First-principles data

1. La6GeP2Se3 (C2/m): r2SCAN+rVV10 intensity reflection coefficient at 450 nm 30 %, intensity reflection coefficient at 550 nm 24 %, intensity reflection coefficient at 633 nm 22 %, intensity reflection coefficient at 650 nm 22 %
2. BaCoP (P2₁/c, #14): r²SCAN calculated band gap 0.08 eV
3. (102) C₁₂H₆Li₂O₄ surface (P2₁/c, #14), terminated by 2 H, with O beneath, from the bulk band edges: r2SCAN+rVV10 surface IP 5.90 eV
4. Sb₈Se₃ (R-3m, #166): r²SCAN incompressibility 29 GPa
5. Ra₃Fe₃TaSi₂O₁₄ (P321, #150): r2SCAN+U magnetic moment per atom 0.22 μB/atom
6. Sr₂SeH₂ (I4/mmm, #139), [110], [001] shear strain component = +2.25%: HSE calculated direct gap E_g,dir 3.269 eV
7. Sc2MgCo9 (R-3m): r²SCAN volume 13.3 Å^3/atom
8. Cs₂KSrPb₂Po(CO₃)₂F₃ (P3m1, #156): r²SCAN magnetic moment per atom 0.00 μB/atom
9. Li₅Cu(PO₄)₂ (Pm, #6): r²SCAN shortest P–O distance 1.54 Å, shortest Li–O distance 1.89 Å, shortest Cu–O distance 2.02 Å
10. K₂BePo₂ (Ibam, #72): r2SCAN shifted to the HSE06 gap+SOC calculated blueshift of the absorption onset from the bandgap 0.07 eV, absorption threshold for vertical transitions at α = 10 μm⁻¹ 2.78 eV, coefficient of direct absorption for 589 nm light 2.8 per μm, ideal solar cell efficiency for a 0.5 μm thick absorber with direct absorption only 24.4 %
11. In4I3Cl (Cmmm): HSE calculated smallest direct band-gap energy E_g,dir 1.31 eV, bandgap calculated with spin–orbit coupling (SOC) 1.20 eV, calculated SOC-corrected minimum direct gap 1.24 eV
12. La₃Ni₂Si₇ (Cmmm, #65): r²SCAN L* 80, redness (a*) 1, CIELAB yellow-blue coordinate b* 3, C*_ab 3
13. gallium tin indium oxide glass (Sn/(Ga+Sn+In) = 0.32, In/(Ga+Sn+In) = 0.29): r2SCAN+rVV10 (remark: a learned potential made the glass; this method failed its lab check; its conductivities tend to be low) κ_AF at 100 K 0.439 W/m-K, κ_AF at 150 K 0.585 W/m-K, κ_AF at 200 K 0.686 W/m-K, κ_AF at 250 K 0.757 W/m-K, κ_AF at 400 K 0.868 W/m-K, κ_AF at 500 K 0.902 W/m-K
14. Sr₂Ti₇O₁₆ (R-3, #148): r2SCAN shifted to the HSE06 gap n_⊥c (λ = 589 nm) 2.39, index of refraction for c-polarized light (589 nm) 2.50
15. MgNi₂Ga (P4/mmm, #123): GGA-PBEsol frequency of the lowest Γ-point optical mode (negative values denote imaginary frequencies) 163.9 1/cm, basal-plane ρ_e-ph at 300 K 7.494 μΩ cm, phonon-induced electrical resistivity in the c direction at 300 K 9.741 μΩ cm, EPC constant λ 0.316, mean free path l_e of conduction electrons at 300 K 12.92 nm
16. Rb₅O₂Cl (I4/mcm, #140): r2SCAN+rVV10 Rb 4p PDOS per atom integrated over occupied states 6.0, mean energy of the filled rubidium 4p states measured from the valence band edge -11.30 eV, O 2p PDOS per atom integrated over occupied states 5.4, mean energy of the filled oxygen 2p states measured from the valence band edge -0.35 eV, Cl 3p PDOS per atom integrated over occupied states 5.8, mean energy of the filled chlorine 3p states measured from the valence band edge -4.28 eV